| crystal | space group | case | method | Debye temperature from elastic constants [K] |
|---|---|---|---|---|
| Ni2CuIn | #123 | - | SevenNet-0 (machine-learned potential) | 297.2 |
| In3AlAsSb3 | #38 | - | PET-MAD-S 1.6 (machine-learned potential) | 211.1 |
| ScSbIn2O6 | #146 | 1/1 superlattice | MACE-MPA-0 (machine-learned potential) | 326.2 |
| ordered MgS0.8Se0.2 | #12 | - | DFT-PBEsol | 521.0 |